Computed values

monoclinic VTeSe (space group P2/m, #10) by PBEsol+DMFT => electronic specific heat coefficient 15.363 mJ/(mol K²)
Ti3Au (space group P4/mmm) by PBEsol+DMFT => electronic specific heat coefficient 14.240 mJ/(mol K²)
tetragonal BeGa2O4 (space group I-42d, #122) by r2SCAN, harmonic => ω_upper/ω_lower of the lowest phonon gap (r2SCAN, 1 if none) 1.16, zero-point vibrational energy (ZPVE) from the r2SCAN meta-GGA 84.6 meV per atom, S_vib(298 K, r2SCAN) 103.6 J/(mol K)
cubic terbium (Tb) (space group Im-3m, #229) by r²SCAN => density of states at the Fermi energy 2.19 per eV per atom, γ_bare 5.17 mJ/(mol K²), density 8.13 g cm⁻³; vs measured: density = 7.82 g/cm³ (β, body-centered cubic, 1562 K); Tb (P63/mmc): Sommerfeld coefficient = 4.3 mJ/(mol K²)
orthorhombic Sr2Ca2NiCo3 (space group Pmm2, #25), 1/1 superlattice by PBEsol+DMFT => electronic specific heat coefficient 94.96 mJ/(mol K²)
Sr3Zn3In (space group C2/m) by r²SCAN => energy above the convex hull 32 meV per atom, atomisation energy per atom 2.04 eV/atom, density of states at the Fermi energy 0.63 per eV per atom, γ_bare 10.36 mJ/(mol K²), density 4.63 g cm⁻³
tetragonal YPd2Ge2 (space group I4/mmm, #139) by r²SCAN => phonon entropy at 50 K 25.0 J/(mol K), phonon entropy at 100 K 72.5 J/(mol K), phonon entropy at 200 K 144.0 J/(mol K), phonon entropy at 298 K 190.5 J/(mol K), phonon entropy at 600 K 275.5 J/(mol K), phonon entropy at 1000 K 339.0 J/(mol K)
cubic Ag4InSb (space group F-43m, #216) by r²SCAN => energy above the convex hull 171 meV per atom, atomisation energy per atom 2.65 eV/atom, density of states at the Fermi energy 0.32 per eV per atom, γ_bare 4.50 mJ/(mol K²), density 9.03 g cm⁻³, energy of formation including the spin-orbit interaction 0.089 eV/atom
tetragonal Y2ZrInN (space group P4/mmm, #123) by r²SCAN => energy above the convex hull 65 meV per atom, atomisation energy per atom 5.30 eV/atom, density of states at the Fermi energy 0.38 per eV per atom, γ_bare 4.55 mJ/(mol K²), density 6.31 g cm⁻³
tetragonal MnPd14Bi (space group P4/mmm, #123) by r²SCAN => energy above the convex hull 21 meV per atom, atomisation energy per atom 4.09 eV/atom, density of states at the Fermi energy 1.04 per eV per atom, γ_bare 39.2 mJ/(mol K²), density 11.78 g cm⁻³, energy of formation including the spin-orbit interaction -0.139 eV/atom
orthorhombic CaPtGa3 (space group Cmcm, #63) by r²SCAN => energy above the convex hull 0.0 meV per atom, atomisation energy per atom 4.01 eV/atom, density of states at the Fermi energy 0.24 per eV per atom, γ_bare 2.85 mJ/(mol K²), density 7.75 g cm⁻³, energy of formation including the spin-orbit interaction -0.738 eV/atom
orthorhombic V2Mo2Fe2Si5 (space group Ibam, #72) by a learned potential, harmonic, at constant volume, without any electrons' part, on a structure that the potential relaxed and DFT didn't => MLIP harmonic CV(298 K) 235 J/(mol K)